Computed values

## Ge1 N2 Y3 in #194
r2SCAN meta-GGA results
interband ε$_2$ at 3 eV: 6.4
interband ε$_2$ at 5 eV: 5.8

## Ca3ZrSi2O9 in P21/c, Si on Zr's site, in the growth that favours it most
r²SCAN with HSE06 band edges results
remark: further charges may be stable
energy of formation for net charge 0 with the electron chemical potential at the VBM: 2.20 eV

## Cd4 Hg1 Mg1 Te6 in #8, P atom occupying a Te lattice site (PTe) (site 1 of 6), 1/18 substitution
r2SCAN meta-GGA results
calculated widest band gap in the vicinity of the Fermi level: 1.060 eV
calculated E$_{gap}$ (HOMO-LUMO): 0.000 eV

## NaSi (sodium monosilicide) in #15, at T = 300 K
r2SCAN meta-GGA results
50% thermal conductivity accumulation frequency: 39 cm^-1
90% thermal conductivity accumulation frequency: 130 cm^-1

## Ni1 Sn3 Sr1 in #107, dilute Si dopant
r2SCAN meta-GGA results
remark: it replaces Sn; with a chemical potential of -0.03 eV for the replaced atom
enthalpy of solution from the pure element: 0.23 eV

## Ta5 W1 in #123
optB86b-vdW results
volume: 18 Å³ per atom

## CeRh2Si in Cmcm, (131) surface
r2SCAN meta-GGA results
E$_{vac}$ − E$_F$: 3.8 eV

## As1 Hg1 Pd5 in #123
r2SCAN meta-GGA results
shear modulus μ: 46.8 GPa
Young's modulus (Y): 127 GPa
Poisson ratio (ν): 0.36
mass per unit volume: 11.7 g/cm3
bulk modulus B: 155 GPa
universal anisotropy: 0.39

## Br9 Cd2 Cs3 Pb1 in #164
r²SCAN+rVV10 results
electric field gradient (EFG) V$_{zz}$ at lead nuclei: -0.05 ×10²¹ V/m²
asymmetry parameter of the electric field gradient at Pb: 0.00
electric field gradient (EFG) V$_{zz}$ at cadmium nuclei: 0.27 ×10²¹ V/m²
asymmetry parameter of the electric field gradient at Cd: 0.00

## Ba2 Ca1 Sr1 Te4 in #139
PET-OMat-S+D3(BJ) (machine-learned potential) results
volume: 39 Å³ per atom

## S (elemental sulfur) in #154
r²SCAN+rVV10 results
calculated smallest direct band-gap energy E$_g$,dir: 2.30 eV

## Mg2 Sn1 Zr1 in #123
r2SCAN meta-GGA results
formation energy from the elements: -0.3 eV atom⁻¹